crystal  space group  method  result
GeSn  F222, #22  GFN1-xTB (tight binding)  conventional cell volume 489.2 Å³; number of atoms in the cell 24
F6KRu  R-3, #148  r²SCAN  unit cell volume (hexagonal axes) 347.8 Å³; number of atoms in the cell 24
Fe9Li7O16  P-1, #2  r2SCAN+U  unit cell volume 297.0 Å³; number of atoms in the cell 32
AsB6N5  P-62m, #189  GFN1-xTB (tight binding)  volume of the unit cell (Z = 1) 117.3 Å³
ITe2  P21/m, #11  r2SCAN+rVV10  volume of the unit cell 440.4 Å³; number of atoms in the cell 12
BaMg4Sr  P63mc, #186  PET-OMat-S (machine-learned potential)  unit-cell volume (12 atoms) 388.9 Å³
C16H12Se2  P21, #4  r2SCAN+D3(BJ)  cell volume 645.0 Å³; number of atoms in the cell 60; volume per atom 10.75 Å³
SbCrNbO6  P321  PBE+U  conventional cell volume 335.1 Å³; number of formula units Z 3
CSi2Sn  R3m, #160  rev-vdW-DF2  unit-cell volume (hexagonal axes, Z = 3) 204.7 Å³
F5Ir  C2/c, #15  r²SCAN  volume of the unit cell (24 atoms) 324.5 Å³; volume per atom 13.52 Å³
Ti3VO8  C222  r2SCAN+U  volume of the conventional unit cell (24 atoms) 275.0 Å³
Ge3O8Si  P2/m, #10  r²SCAN  cell volume 107.4 Å³; number of formula units Z 1
chalcopyrite ZnSnN2  I-42d  r²SCAN  unit cell volume 216.3 Å³; number of formula units Z 4
Al3B3N4P2  Amm2, #38  PBE+D3(BJ)  volume of the unit cell 286.3 Å³; number of formula units Z 2
C2CaN2O2  R3c, #161  r²SCAN  cell volume V (hexagonal axes) 1383 Å³; number of atoms in the cell 126
BiI3  P21  GGA-PBE  unit cell volume 938.6 Å³; number of atoms in the cell 16
Bi2CuK5  R-3m, #166  r²SCAN  unit-cell volume (hexagonal axes) 901.5 Å³; number of formula units Z 3; volume per atom 37.56 Å³
Co2GeZn2  P-3m1, #164  HSE12  unit-cell volume (Z = 1) 66.06 Å³; volume per atom 13.21 Å³
Ir8Mn  I4/mmm, #139  r²SCAN  unit cell volume (18 atoms) 253.4 Å³
ZrMoN2  P-3m1  r²SCAN  volume of the conventional unit cell (Z = 1) 44.44 Å³
CaMgPd4Sn2  R-3m  r²SCAN  unit-cell volume (hexagonal axes, 24 atoms) 440.2 Å³; volume per atom 18.34 Å³
B7N2P5  I-4m2, #119  PET-OMat-S (machine-learned potential)  cell volume V 280.6 Å³; number of formula units Z 2
Ge2SiC3  Cm  PET-OMat-S (machine-learned potential)  volume of the conventional unit cell 165.9 Å³; number of atoms in the cell 12
Ge3SnTe4  Pm, #6  rev-vdW-DF2  unit cell volume (8 atoms) 232.4 Å³; volume per atom 29.05 Å³
CNNaO  R3m, #160  DFT-LDA  cell volume (hexagonal axes, Z = 3) 154.6 Å³
AgAl5S8  F-43m, #216  r²SCAN  unit cell volume 1035 Å³; number of atoms in the cell 56; volume per atom 18.48 Å³
TiCo3Al2  P4/mmm  GGA-PBEsol  unit-cell volume 70.97 Å³; number of formula units Z 1
NaNp2O8Sc  Cmmm, #65  r2SCAN+U  volume of the conventional unit cell 319.7 Å³; number of formula units Z 2
Mg2CdTe3  Cc  SevenNet-0 (machine-learned potential)  unit cell volume 841.0 Å³; number of atoms in the cell 24
MgHe2TiF6  Fm-3m  r²SCAN  cell volume V 458.8 Å³; number of formula units Z 4
AsIrSr  P63/mmc, #194  PET-OMat-S (machine-learned potential)  cell volume V 143.4 Å³; number of formula units Z 2
ZrWAlC  P-3m1  r²SCAN  unit cell volume (Z = 2) 120.9 Å³